Calculated properties

AMSET without the carriers' screening of phonons (r2SCAN's bands fitted to HSE06's, with spin-orbit coupling) gives Zn₂Ni₃O₈ [C2/m] a hole mobility at 600 K (AMSET) of 2 cm² V⁻¹ s⁻¹, a maximum p-type power factor at 600 K from AMSET of 7.5 μW/(cm K²), a thermoelectric power from AMSET for 10¹⁹ holes/cm³ at 600 K of 592 μV K⁻¹, a ZT_max (p-type, T = 600 K, κ_ph assumed) of 0.40, a hole mobility μ_h at 600 K along the second-highest-mobility axis (AMSET) of 1 cm² V⁻¹ s⁻¹ and a 1/τ_POP (holes, pure crystal, 600 K) of 219.3 per ps.
AMSET without the carriers' screening of phonons (r2SCAN's bands fitted to HSE06's, with spin-orbit coupling) gives NaCuSe₂ [Pnnm] (temperature: 600, bands: hse06, carriers: holes, doping: 19) a hole mobility at 600 K (AMSET) of 18 cm² V⁻¹ s⁻¹, a hole mobility μ_h at 600 K along the second-highest-mobility axis (AMSET) of 19 cm² V⁻¹ s⁻¹, a POP share of the total hole scattering rate at 600 K (pure crystal) of 83 %, a 1/τ_POP (holes, pure crystal, 600 K) of 76.7 per ps, a hole mobility at p = 10¹⁹ cm⁻³ and 600 K (AMSET) of 14 cm² V⁻¹ s⁻¹ and a p-type conductivity at p = 10¹⁹ cm⁻³ and 600 K (AMSET) of 22 S/cm.